Compound; Symmetry; Method; Result
intermetallic Ir2InAl; #123; DFT (PBEsol); "unit-cell volume 59.91 Å³; number of formula units Z 1"
NbNCl2; #11; r2SCAN+rVV10; "volume of the conventional unit cell 191.4 Å³; number of formula units Z 2; volume per atom 23.93 Å³"
GeSi2; #156; revPBE; unit cell volume (6 atoms) 131.0 Å³
InCu2BaSe2S2; #42; r2SCAN meta-GGA; unit-cell volume (Z = 4) 763.8 Å³
aluminum selenide (AlSe); #12; r2SCAN+D3(BJ); volume of the unit cell (Z = 4) 209.6 Å³
tin bismuth tantalum oxide (Sn2BiTaO6); #148; r2SCAN meta-GGA; "volume of the conventional unit cell (hexagonal axes) 442.2 Å³; number of atoms in the cell 30"
bismuth oxide (BiO2); #141; r2SCAN meta-GGA; conventional cell volume (12 atoms) 210.9 Å³
L21 InCu2Tb; -; r2SCAN meta-GGA; unit cell volume (16 atoms) 287.0 Å³
PtNa2GeO4; #164; DFT (PBEsol); "unit cell volume 113.2 Å³; number of atoms in the cell 8"
HfGeSi4N8; #6; GFN1-xTB (tight binding); "volume of the unit cell (Z = 1) 172.3 Å³; volume per atom 12.31 Å³"
InBAs2; #115; PBEsol+D3(BJ); "unit cell volume (Z = 1) 77.82 Å³; volume per atom 19.46 Å³"
Zr2CS MAX phase; -; r2SCAN meta-GGA; "conventional cell volume 123.8 Å³; number of atoms in the cell 8"
Pd6BBi2; #225; DFT (PBEsol); volume of the conventional unit cell (36 atoms) 580.9 Å³
mercury cadmium selenide (Hg3CdSe4); #31; r2SCAN+rVV10; "volume of the unit cell (16 atoms) 461.9 Å³; volume per atom 28.87 Å³"
zirconium niobium carbide (ZrNbC2); #160; HSE12s+SOC; "cell volume V (hexagonal axes) 146.0 Å³; number of atoms in the cell 12"
tin tungsten oxide (SnWO3); #2; r2SCAN+rVV10; unit cell volume (10 atoms) 153.4 Å³
intermetallic MoMn4; #87; MACE-MPA-0 (machine-learned potential); "volume of the unit cell (10 atoms) 122.5 Å³; volume per atom 12.25 Å³"
lead tin titanium oxide (Pb3SnTi2O9); #65; DFT (PBEsol); "conventional cell volume 376.7 Å³; number of formula units Z 2; volume per atom 12.56 Å³"
intermetallic Mg2Sc2Cd3Zn; #115; SG4; "unit cell volume 157.6 Å³; number of formula units Z 1"
iron cobalt germanide (Fe2Co3Ge); #164; PET-OMat-S (machine-learned potential); "cell volume (Z = 2) 140.0 Å³; volume per atom 11.67 Å³"
intermetallic ThAl2; #191; r2SCAN meta-GGA; "cell volume V 70.35 Å³; number of formula units Z 1"
intermetallic Ru4CuNi; #156; r2SCAN+rVV10; "cell volume V (Z = 1) 76.60 Å³; volume per atom 12.77 Å³"
KSeO2H; #11; SevenNet-0 (machine-learned potential); "cell volume 181.4 Å³; number of atoms in the cell 10; volume per atom 18.14 Å³"
intermetallic MgY2; #123; r2SCAN meta-GGA; "conventional cell volume (Z = 2) 178.5 Å³; volume per atom 29.75 Å³"